Simulation summary

| Compound | Space group | Theory | Result |
|---|---|---|---|
| fluorite-type NiSi2 | - | vdW-DF-C09 | unit cell volume 160.4 Å³; number of formula units Z 4 |
| rhombohedral In2Cd2O5 | R3m | DFT-LDA | unit cell volume (hexagonal axes, Z = 3) 388.6 Å³ |
| tetragonal AlV3 | P4/mmm | r2SCAN+rVV10 | unit cell volume 54.65 Å³; number of atoms in the cell 4; volume per atom 13.66 Å³ |
| tetragonal MgAuCaSi2 | I-4m2 | r²SCAN | unit cell volume 192.8 Å³; number of formula units Z 2 |
| orthorhombic KFeOHF3 | Pnma | r²SCAN | unit cell volume 366.2 Å³; number of atoms in the cell 28; volume per atom 13.08 Å³ |
| rhombohedral AlSc3N4 | R-3m | GGA-PBEsol | unit cell volume (hexagonal axes) 250.5 Å³; number of formula units Z 3; volume per atom 10.44 Å³ |
| triclinic ordered Li3PTe1.5Se2.5 | P1 | GGA-PBEsol | unit cell volume 393.7 Å³; number of atoms in the cell 16 |
| omega-phase Ti | - | PET-OMat-S (machine-learned potential) | unit cell volume 51.43 Å³; number of atoms in the cell 3; volume per atom 17.14 Å³ |
| tetragonal In2ZnS4 | P-42m | PET-OMat-S (machine-learned potential) | unit cell volume (7 atoms) 173.2 Å³ |
| triclinic Au2AgRb3C6N6 | P-1 | revPBE | unit cell volume 528.2 Å³; number of formula units Z 1 |
| monoclinic In3YN4 | C2/m | SevenNet-0+D3(BJ) (machine-learned potential) | unit cell volume (Z = 2) 209.8 Å³ |
| sillenite AlBi12O20 | - | r²SCAN | unit cell volume (66 atoms) 1032 Å³ |
| Pd | Fm-3m | GFN1-xTB (tight binding) | unit cell volume 63.27 Å³; number of atoms in the cell 4; volume per atom 15.82 Å³ |
| black P | Cmce | rVV10 | unit cell volume (8 atoms) 163.4 Å³ |
| tetragonal GaZnCo2Ir2Ti2 | P-4m2 | r2SCAN+rVV10 | unit cell volume 106.1 Å³; number of atoms in the cell 8; volume per atom 13.26 Å³ |
| Pb2Mg2SSe3 | P4mm | SevenNet-l3i5 (machine-learned potential) | unit cell volume 201.7 Å³; number of formula units Z 1 |